DFT results

monoclinic KSeO2F (potassium fluoroselenite) (P21/m, no. 11) by SevenNet-0 (machine-learned potential) → volume of the unit cell 201.1 Å³, number of atoms in the cell 10
La2Be3Si3N8 (P3) by PBE → volume of the conventional unit cell 193.4 Å³, number of atoms in the cell 16, volume per atom 12.09 Å³
AgGeN (P63mc) by PET-OMat-S (machine-learned potential) → volume of the unit cell (6 atoms) 88.61 Å³
orthorhombic Hf2SrBaO6 (Amm2, no. 38) by r2SCAN → unit-cell volume 285.3 Å³, number of formula units Z 2
orthorhombic Ni3MnFe (Imm2, no. 44) by r2SCAN (remark: doubtful: it relaxed to a cell whose proportions differ from the given one's by over 8%) → unit cell volume 115.0 Å³, number of formula units Z 2
tetragonal NbZrCrO6 (P42nm, no. 102) by r2SCAN+U → unit cell volume 207.5 Å³, number of formula units Z 2
trigonal NaNbO3 (sodium niobium oxide) (P-31c, no. 163) by r2SCANh → cell volume V 259.2 Å³, number of formula units Z 4
tetragonal Al7NiLa2 (I41md, no. 109) by r2SCAN → unit cell volume 806.0 Å³, number of formula units Z 4
rhombohedral NiPdBr6 (R-3, no. 148) by r2SCAN (remark: not the ground state) → volume of the unit cell (hexagonal axes) 597.7 Å³, number of formula units Z 3
triclinic NbS4 (P-1, no. 2) by HSEsol → cell volume V (Z = 2) 224.1 Å³
monoclinic Au3AgCa2Si2S8 (P2, no. 3) by r2SCAN → unit-cell volume 368.6 Å³, number of formula units Z 1
trigonal Sn2GeSi9 (P31m, no. 157) by PBEsol → unit-cell volume (12 atoms) 267.8 Å³
WHf3O8 (P2/m) by PET-OMat-S (machine-learned potential) → unit cell volume 151.6 Å³, number of atoms in the cell 12, volume per atom 12.64 Å³
rhombohedral Bi2MgCs4 (R-3m, no. 166) by r2SCAN+rVV10 → conventional cell volume (hexagonal axes, Z = 3) 1209 Å³
rhombohedral B4PAs2Sb (R3m, no. 160) by GFN1-xTB (tight binding) → unit-cell volume (hexagonal axes) 326.9 Å³, number of atoms in the cell 24, volume per atom 13.62 Å³
Ca4Ag4BiSb3 (Pm) by PBEsol → volume of the conventional unit cell 292.2 Å³, number of formula units Z 1, volume per atom 24.35 Å³